Computed values

| crystal | symmetry | method | result |
|---|---|---|---|
| Li2InGaO4 | I-4 | HSE06 | total magnetic moment per atom 0.0 Bohr magnetons per atom |
| hexagonal Pd₂Ge | P6̄2m, No. 189 | r2SCAN | mean atomic volume 15 Å³ per atom |